Calculated properties

We ran r2SCAN on tetragonal AuCu$_{4}$Sc$_{5}$ (P4/mmm) and found that its ρλ along the worst axis is 16.4 ×10⁻¹⁶ Ω m².

When a neutral iron monovacancy (v$_{Fe}$) in tetragonal Fe$_{5}$V (P4/mmm) (Wyck. 1d, frac. coords [0.5, 0.5, 0.5], Fe-rich regime) is calculated with r2SCAN, the unrelaxed defect formation energy is 2.67 eV and the change in total magnetic moment is -1.3 Bohr magnetons.

We ran r2SCAN+rVV10 on C6H12FeN8O8 (P-1) and found that its density of states effective mass for electrons is 5.1 m_0, its N$_{c}$ at 300 K is 2.9e+20 cm⁻³, its energy separation to the next conduction band is 0.15 eV, its m$_{h}$* is 2.9 m_0, its DOS effective mass m*$_{DOS}$ (holes) is 6.5 m_0 and its hole effective density of states (Nv) at 300 K is 4.1e+20 cm⁻³.

When Ca2InRhO6 (P21/c) is calculated with r2SCAN, the density of states effective mass for electrons is 3.9 m_0, the N$_{c}$ at 300 K is 1.9e+20 cm⁻³, the separation between the lowest conduction band and the next one of the same spin is 0.02 eV, the m$_{h}$* is 4.4 m_0, the DOS effective mass m*$_{DOS}$ (holes) is 6.2 m_0 and the hole effective density of states (Nv) at 300 K is 3.9e+20 cm⁻³.